Calculated properties

| Crystal | Space group | Functional | Result |
|---|---|---|---|
| InGa2Sb3 | P63mc | r²SCAN | unit cell volume 372.3 Å³; number of formula units Z 2 |
| Cd₄SiS₆ | Cc | AM05 | conventional cell volume (Z = 4) 1011 Å³; volume per atom 22.98 Å³ |
| In₂PAs | P3m1 | GGA-PBE | volume of the unit cell 112.0 Å³; number of formula units Z 1 |
| Pd (palladium) | Fm3̄m | SCAN | unit-cell volume 59.48 Å³; number of atoms in the cell 4 |
| RbAsF6 | R-3 | GGA-PBEsol | volume of the unit cell (hexagonal axes) 370.6 Å³; number of formula units Z 3; volume per atom 15.44 Å³ |
| Y3GeTe2 | Immm | r²SCAN | cell volume V 338.9 Å³; number of atoms in the cell 12; volume per atom 28.25 Å³ |
| GaAl₂P₃ | I4̄m2 | GGA-PBEsol | cell volume (12 atoms) 244.3 Å³; volume per atom 20.36 Å³ |
| Cs₃SO₄Cl | P4̄3m | HSE | unit cell volume 258.9 Å³; number of formula units Z 1 |